Computed values

BaLa2ZnO5 (I4/mcm); r2SCAN+D3; theoretical least direct gap 3.89 eV